Simulation summary

Sc8CoAl2 [Immm] by r2SCAN -> electronic density of states at the Fermi level N(EF) 0.78 per eV per atom
Ca₂Pd₄Sn₃As [P4̄m2, No. 115] by r2SCAN -> electronic density of states at the Fermi level N(EF) 0.46 per eV per atom
Mn₄Co₂GeSi [P4̄m2, No. 115] by r2SCAN -> electronic density of states at the Fermi level N(EF) 0.24 per eV per atom
SrNiGeN [P4/nmm, No. 129] by r2SCAN -> electronic density of states at the Fermi level N(EF) 0.30 per eV per atom